Computed values

Task: estimate the r2SCAN+U result for Sr₄CoNbO₈ (strontium cobalt niobium oxide) (#65).
Answer: vibrational contribution to the entropy at 50 K 18 J/(mol K), vibrational contribution to the entropy at 100 K 77 J/(mol K), vibrational contribution to the entropy at 200 K 202 J/(mol K), vibrational contribution to the entropy at 298 K 305 J/(mol K), vibrational contribution to the entropy at 600 K 521 J/(mol K) and vibrational contribution to the entropy at 1000 K 692 J/(mol K)